Computed values

La6SeS5 [C2/m] by r2SCAN+rVV10 => energy above hull 4 meV/atom, cohesive energy 6.05 eV/atom, states at Fermi level 0.58 per eV per atom, unenhanced Sommerfeld coefficient 16.3 mJ/(mol K²), density 5.77 g/cm³
Nb2NiB3 [Fmmm] by r²SCAN => energy above hull 59 meV/atom, cohesive energy 6.69 eV/atom, states at Fermi level 0.18 per eV per atom, unenhanced Sommerfeld coefficient 2.52 mJ/(mol K²), density 7.42 g/cm³